Task: estimate the r²SCAN result for a (001) slab of chiolite (Na5Al3F14) (a half-occupied layer of Na termination above F, from the bulk band edges).
Answer: surface electron affinity -1.29 eV

Q: What does r²SCAN give for ordered Mg0.5Cd0.5S (space group P1)?
A: The elastic constant (C44) is 24.6 GPa, the elastic constant (C55) is 10.4 GPa, the elastic constant (C66) is 19.0 GPa, the elastic constant (C14) is 0.1 GPa, the elastic constant (C15) is -0.4 GPa and the elastic constant (C16) is -0.1 GPa.

Q: What does PBEsol give for the Pd_{Mo} defect in 2H-molybdenum diselenide (1 of 8 replaced) (remark: doubtful: it includes the strain energy of another functional's geometry)?
A: The substitution energy is 3.29 eV.

Q: What does r²SCAN give for Cs2AgRhCl6 (space group Fm-3m)?
A: The lowest optical phonon at the zone centre (negative if imaginary) is 56.14 cm⁻¹, the mean lattice thermal conductivity at 300 K is 0.751 W/(m K) and the mean lattice thermal conductivity at 300 K with a single isotope of each element is 0.757 W/(m K).